[r2SCAN] PbFCl-type NdSeF: ratio of bulk modulus to shear modulus = 1.96, longitudinal wave velocity = 4.82 km s⁻¹, S-wave velocity V_S = 2.66 km s⁻¹, Debye velocity = 2.96 km s⁻¹, Debye characteristic temperature = 327 K, minimum lattice contribution to the thermal conductivity = 0.78 W/m-K
[r2SCAN] ScRu4Ga3 [Pmmm, No. 47] (remark: metallic, and in good metals electrons carry most of the heat): ratio of bulk modulus to shear modulus = 2.13, longitudinal wave velocity = 5.78 km s⁻¹, S-wave velocity V_S = 3.10 km s⁻¹, Debye velocity = 3.47 km s⁻¹, Debye characteristic temperature = 427 K, minimum lattice contribution to the thermal conductivity = 1.1 W/m-K
[r2SCAN] ordered LaIn0.125Al0.875O3 [Pm-3m, No. 221]: ratio of bulk modulus to shear modulus = 1.57, longitudinal wave velocity = 7.54 km s⁻¹, S-wave velocity V_S = 4.42 km s⁻¹, Debye velocity = 4.90 km s⁻¹, Debye characteristic temperature = 651 K, minimum lattice contribution to the thermal conductivity = 1.8 W/m-K
[r2SCAN] ordered CaSe0.5S0.5 [P4/nmm, No. 129]: ratio of bulk modulus to shear modulus = 1.43, longitudinal wave velocity = 5.80 km s⁻¹, S-wave velocity V_S = 3.49 km s⁻¹, Debye velocity = 3.86 km s⁻¹, Debye characteristic temperature = 395 K, minimum lattice contribution to the thermal conductivity = 0.84 W/m-K
[r2SCAN] Hf2O(AsO4)2 [C2/m]: ratio of bulk modulus to shear modulus = 1.80, longitudinal wave velocity = 4.90 km s⁻¹, S-wave velocity V_S = 2.76 km s⁻¹, Debye velocity = 3.07 km s⁻¹, Debye characteristic temperature = 380 K, minimum lattice contribution to the thermal conductivity = 1.0 W/m-K
[r2SCAN] Sc2RuGa3 [R-3m] (remark: metallic, and in good metals electrons carry most of the heat): ratio of bulk modulus to shear modulus = 1.75, longitudinal wave velocity = 5.77 km s⁻¹, S-wave velocity V_S = 3.29 km s⁻¹, Debye velocity = 3.65 km s⁻¹, Debye characteristic temperature = 426 K, minimum lattice contribution to the thermal conductivity = 1.1 W/m-K
[r2SCAN+rVV10] AgNb2F12 [P-1, No. 2]: ratio of bulk modulus to shear modulus = 2.21, longitudinal wave velocity = 2.83 km s⁻¹, S-wave velocity V_S = 1.50 km s⁻¹, Debye velocity = 1.68 km s⁻¹, Debye characteristic temperature = 207 K, minimum lattice contribution to the thermal conductivity = 0.56 W/m-K
[r2SCAN] SrLa3Zn4 [P4/mmm, No. 123] (remark: metallic, and in good metals electrons carry most of the heat): ratio of bulk modulus to shear modulus = 1.70, longitudinal wave velocity = 3.65 km s⁻¹, S-wave velocity V_S = 2.10 km s⁻¹, Debye velocity = 2.33 km s⁻¹, Debye characteristic temperature = 231 K, minimum lattice contribution to the thermal conductivity = 0.48 W/m-K